DFT results

CuCrSe2 (copper chromium diselenide) (R3m) | PBEsol | unit cell volume (hexagonal axes, 12 atoms) 220.7 Å³
Sr2CuO2F2 (Fmmm) | r2SCAN | unit cell volume (Z = 4) 401.0 Å³
BaBiAs2 (C2/m) | r2SCAN+rVV10 | unit cell volume 488.2 Å³ | number of atoms in the cell 16 | volume per atom 30.51 Å³
ReSSe (R3m) | optB88-vdW | unit cell volume (hexagonal axes, Z = 3) 172.1 Å³ | volume per atom 19.12 Å³
C14H12F2N4O4 (Cc) | r2SCAN+rVV10 | unit cell volume 1400 Å³ | number of atoms in the cell 144
SrSn2Si2 (P-3m1) | PET-OMat-S (machine-learned potential) | unit cell volume 135.6 Å³ | number of atoms in the cell 5
Hf2VWNi2Si6 (Cm) | PBEsol | unit cell volume 342.8 Å³ | number of atoms in the cell 24
AgB5S8 (P-42m) | r2SCAN | unit cell volume (14 atoms) 213.2 Å³
MgPd5Cd2 (I4/mmm) | HSE06 | unit cell volume (16 atoms) 259.3 Å³
cubic barium metaplumbate (Pm-3m) | vdW-DF | unit cell volume 87.78 Å³ | number of formula units Z 1 | volume per atom 17.56 Å³
fluorite-type MgF2 (Fm-3m) | PET-MAD-S 1.6 (machine-learned potential) | unit cell volume 118.9 Å³ | number of atoms in the cell 12
LuCuTe2 (P3m1) | r2SCAN+rVV10 | unit cell volume 107.4 Å³ | number of atoms in the cell 4